Computed values

1. Cd(OCN)2 [P-3m1]: r2SCAN+rVV10 mean atomic volume 14.6 Å³/atom
2. Sr4Sb2N [I4/mmm]: r2SCAN+SOC density of states N(E) averaged over approximately EF ± 0.2 eV 0.616 states/eV per atom
3. Pd3Ni3GeSi2 [P-6]: HSE06 computed Eg 0.00 eV
4. Ba2N2Br [C2/c], -2.4% axial strain in the [100] direction: N12 density of states N(E) averaged over approximately EF ± 0.2 eV 0.479 states/eV per atom
5. RuB4 (ruthenium tetraboride) [Pmmn]: r2SCAN DOS at the Fermi level 0.053 per eV per atom
6. MgPd2Ag [P4/mmm]: HSE06 mean atomic volume 16.0 Å³/atom
7. Ho2Pt [Pnma]: r2SCAN C44 27.3 GPa, C55 15.3 GPa, C66 34.1 GPa
8. C10H8N2O8 [P2_1/c]: r2SCAN+rVV10 2p orbital population per N atom (occupied states) 3.1, centre of gravity of the occupied N 2p states with respect to the top of the valence band -5.76 eV